DFT results

According to r2SCAN, Ni₃Mo₄Sc₂C₃ (space group C2/c) has a cell volume V (48 atoms) of 619.2 Å³.
According to LDA, rock salt zinc oxide (space group Fm3̄m) has a volume of the unit cell of 73.86 Å³ and a number of atoms in the cell of 8.
At the r2SCAN level, InMnSrP (space group P4/nmm) shows a cell volume of 200.5 Å³ and a number of atoms in the cell of 8.
According to HSE06, aluminum oxychloride (AlOCl) (space group Pmmn) has a volume of the conventional unit cell (Z = 2) of 100.4 Å³ and a volume per atom of 16.73 Å³.
At the r2SCAN level, NaKCs₂OAt₂ (space group Immm) shows a volume of the unit cell of 560.3 Å³ and a number of atoms in the cell of 14.
At the r²SCANh level, Ga₆In₇BiAg₁₄O₂₈ (space group P3̄) shows a unit cell volume of 763.8 Å³, a number of atoms in the cell of 56 and a volume per atom of 13.64 Å³.
According to PBEsol, L12 Pt₃Mn (space group Pm3̄m) has a volume of the unit cell of 58.09 Å³ and a number of atoms in the cell of 4.
At the PBEsol level, Hg3In (space group Pm-3m) shows a volume of the conventional unit cell (Z = 1) of 95.80 Å³ and a volume per atom of 23.95 Å³.
According to HSEsol, SnIn₂Se (space group I4̄2d) has a volume of the conventional unit cell (16 atoms) of 510.1 Å³ and a volume per atom of 31.88 Å³.
At the r²SCAN+SOC level, CdRhIrTi (space group F4̄3m) shows a volume of the unit cell of 246.0 Å³ and a number of formula units Z of 4.
According to r2SCAN, ordered Ba₀.₅Sr₀.₅AuGaSn₂ (space group Amm2) has a unit cell volume of 515.6 Å³ and a number of atoms in the cell of 20.
According to PET-MAD-S 1.6 (machine-learned potential), NaBaSF (space group P4/nmm) has a cell volume V of 180.8 Å³ and a number of formula units Z of 2.